spinel CuCo2Se4 (Fd-3m) by r²SCAN => Se quadrupolar asymmetry parameter ηQ 0.00
LiCuU2O2Se2 (P-4m2) by r²SCAN => Se quadrupolar asymmetry parameter ηQ 0.84
ordered Sr0.5Ca0.5GaAl (P-3m1) by r²SCAN => Ga quadrupolar asymmetry parameter ηQ 0.00, Ga quadrupolar coupling constant CQ (absolute value) 27.3 MHz, highest NQR transition frequency for Ga 13.6 MHz, electric field gradient Vzz at Al 2.56 ×10²¹ V/m², Al quadrupolar asymmetry parameter ηQ 0.00, Al quadrupolar coupling constant CQ (absolute value) 9.07 MHz
HfPdPtZn (I-4m2) by r²SCAN => Hf quadrupolar asymmetry parameter ηQ 0.00, electric field gradient Vzz at Pd -2.20 ×10²¹ V/m², Pd quadrupolar asymmetry parameter ηQ 0.00
NbFeRhPt (Pmmm) by r²SCAN => Nb quadrupolar asymmetry parameter ηQ 0.98, Nb quadrupolar coupling constant CQ (absolute value) 4.02 MHz, highest NQR transition frequency for Nb 0.615 MHz, electric field gradient Vzz at Fe 4.03 ×10²¹ V/m², Fe quadrupolar asymmetry parameter ηQ 0.27
CrPt9Sn2 (P4/mmm) by r²SCAN => Cr quadrupolar asymmetry parameter ηQ 0.00, electric field gradient Vzz at Sn 0.86 ×10²¹ V/m², Sn quadrupolar asymmetry parameter ηQ 0.00
Ra2CmSbO6 (Fm-3m) by r²SCAN => O quadrupolar asymmetry parameter ηQ 0.00, O quadrupolar coupling constant CQ (absolute value) 4.41 MHz, highest NQR transition frequency for O 1.32 MHz
CoPt4 (R-3m) by r²SCAN => Co quadrupolar asymmetry parameter ηQ 0.00
Hf2Rh4Pt2B (I4/mmm) by r²SCAN => Hf quadrupolar asymmetry parameter ηQ 0.00, electric field gradient Vzz at Rh 2.52 ×10²¹ V/m²
Sc4PdCu2Ag (R-3m) by r²SCAN => Ag quadrupolar asymmetry parameter ηQ 0.00
Cs2LiEuI6 (Fm-3m) by r²SCAN+rVV10 => I quadrupolar asymmetry parameter ηQ 0.17, I quadrupolar coupling constant CQ (absolute value) 199 MHz, highest NQR transition frequency for I 59.4 MHz
BiCoPdO6 (P-31c) by r²SCAN+U => O quadrupolar asymmetry parameter ηQ 0.59, O quadrupolar coupling constant CQ (absolute value) 8.43 MHz, highest NQR transition frequency for O 2.39 MHz
ScRhIr2B (P4/mmm) by r²SCAN => B quadrupolar asymmetry parameter ηQ 0.00
Sc12MgNi6 (Im-3) by r²SCAN => Ni quadrupolar asymmetry parameter ηQ 0.91, Ni quadrupolar coupling constant CQ (absolute value) 26.0 MHz, highest NQR transition frequency for Ni 14.7 MHz
HfIr4Sn6 (I-42m) by r²SCAN => Hf quadrupolar asymmetry parameter ηQ 0.00
RhIrPt (P4/nmm) by r²SCAN => Rh quadrupolar asymmetry parameter ηQ 0.00